1. CaCdI<sub>6</sub>Sr [P312]: PET-OMat-S+D3(BJ) (machine-learned potential) volume of the unit cell 360.7 Å³, number of atoms in the cell 9, volume per atom 40.08 Å³
2. Bi<sub>2</sub>O<sub>7</sub>Pt<sub>2</sub> pyrochlore: r2SCAN meta-GGA unit cell volume 1133 Å³, number of atoms in the cell 88
3. ordered SnSe<sub>0.25</sub>S<sub>0.75</sub> [Pm-3m]: SevenNet-0 (machine-learned potential) unit cell volume 205.9 Å³, number of atoms in the cell 8
4. GaInNa<sub>2</sub>Se<sub>4</sub> [I-4]: WC cell volume V 449.8 Å³, number of formula units Z 2
5. chalcopyrite AgGaSe2 [I-42d]: vdW-DF2 unit-cell volume 460.4 Å³, number of atoms in the cell 16, volume per atom 28.78 Å³
6. BiF<sub>2</sub>SbSr<sub>2</sub>Zn<sub>2</sub> [P4mm]: MS0 conventional cell volume (Z = 1) 179.9 Å³, volume per atom 22.49 Å³
7. CdH<sub>2</sub>O<sub>2</sub> [P-3m1]: rev-vdW-DF2 conventional cell volume (Z = 1) 50.18 Å³
8. Rb<sub>4</sub>S<sub>4</sub>Si [P4<sub>2</sub>/nmc]: r²SCAN+rVV10 cell volume (Z = 2) 557.5 Å³
9. AlCuMoNi [F-43m]: EAM (force field) volume of the conventional unit cell 224.6 Å³, number of atoms in the cell 16, volume per atom 14.04 Å³
10. Cd<sub>2</sub>CsKP<sub>2</sub> [P-3m1]: DFT (PBEsol) unit cell volume 176.2 Å³, number of formula units Z 1
11. ZrHfCl6 [P-31m]: rev-vdW-DF2 unit-cell volume 207.1 Å³, number of atoms in the cell 8
12. InMgSc<sub>2</sub> [Fm-3m]: DFT (PBEsol) unit-cell volume 346.8 Å³, number of atoms in the cell 16
13. Cr2OSI2 [Pmm2]: rev-vdW-DF2 unit cell volume (Z = 1) 137.7 Å³
14. Ge<sub>3</sub>O<sub>6</sub>Sn [R3]: r2SCAN meta-GGA cell volume V (hexagonal axes) 436.8 Å³, number of formula units Z 3
15. As<sub>2</sub>Ir<sub>2</sub>K [I4/mmm]: r2SCAN meta-GGA volume of the unit cell 216.6 Å³, number of atoms in the cell 10, volume per atom 21.66 Å³
16. InGa2Se3 [C2/c]: r²SCAN+rVV10 unit cell volume (48 atoms) 1257 Å³
17. Rb<sub>2</sub>S<sub>2</sub> [Immm]: r²SCAN+rVV10 volume of the unit cell 290.9 Å³, number of formula units Z 2
18. AlAs<sub>2</sub>Ga [Cm]: DFT (PBEsol) unit cell volume 364.0 Å³, number of formula units Z 4
19. VCo4H5 [I4/m]: DFT (PBEsol) cell volume (20 atoms) 123.8 Å³
20. AuSc<sub>4</sub>Zn<sub>3</sub> [P4/mmm]: HSE06 hybrid DFT conventional cell volume (8 atoms) 151.5 Å³
21. ScTe<sub>2</sub>Tl [R3m]: r2SCAN meta-GGA unit cell volume (hexagonal axes, 12 atoms) 384.7 Å³
22. PtSeI [P2/m]: r²SCAN+D4 conventional cell volume (6 atoms) 161.0 Å³
23. CdO<sub>3</sub>Zn<sub>2</sub> [Immm]: DFT (PBEsol) conventional cell volume 129.7 Å³, number of formula units Z 2
24. BiSe<sub>4</sub>Y<sub>6</sub> [Cmcm]: r2SCAN meta-GGA cell volume (Z = 4) 1136 Å³